First-principles data

HfK2F4BrCl [Cm], at a pressure of 1.5 GPa by r²SCAN → cell volume per atom 20.1 Å³ per atom
LuAl [Pm-3m] by HSE06 → cell volume per atom 22.0 Å³ per atom
Ca3Ge2P4 [P21/c] by r2SCAN with HSE06 band edges → p-type pinning energy E_pin(p) − E_VBM -0.26 eV, n-type doping limit below the CBM -0.27 eV
alpha-quartz germanium dioxide, P–vacancy defect pair (P_Ge–V_Ge) by HSE06 (remark: the host may rearrange around P_Ge–v_Ge(+1); the host may rearrange around P_Ge–v_Ge(0); P_Ge–v_Ge can rearrange into a lower defect) → (+/0) level relative to the valence band maximum 2.94 eV, (+/0) level's depth below the conduction band minimum 2.53 eV
MnFe3 [Pmma], +4.5% uniaxial strain along [100] by PET-OMat-S (machine-learned potential) → cell volume per atom 11.5 Å³ per atom
PbZn2Au [P4/mmm], cell parameters taken from AuZn2Ga by r²SCAN → calculated band gap 0.00 eV
Sr3BaCl8 [Pm-3m] by r2SCAN+rVV10 → energy offset between the first and second valence bands 0.00 eV
ε-zirconium dihydride by r²SCAN → plasma energy ħω_p 3.7 eV, r.m.s. band velocity at the Fermi level 0.53 ×10⁶ m/s, total density of states at EF (spin up + spin down) 0.18 per eV per atom, electron-phonon coupling strength 0.22, λtr 0.23, phonon energy at which the cumulative transport electron-phonon coupling reaches half its total 18 meV
ZnMgS2 [Cm] by r²SCAN → bulk/shear modulus ratio 2.60, longitudinal elastic wave velocity (vl) 5.83 km/s, vt 2.94 km/s, average speed of sound 3.29 km/s, Debye temperature θD 355 K, minimum lattice thermal conductivity κ_min 0.85 W/m·K
PtNi6Cr2 [C2/m] by r²SCAN → maximum ρλ over the transport axes 15.5 ×10⁻¹⁶ Ω m²
BaP2S6 [C2/c] by r2SCAN+rVV10 → effective mass of electrons 1.30 m_e
Ag(C4H4N2)(NO2) [C2/c] by r2SCAN+rVV10 → effective mass of electrons 1.60 m_e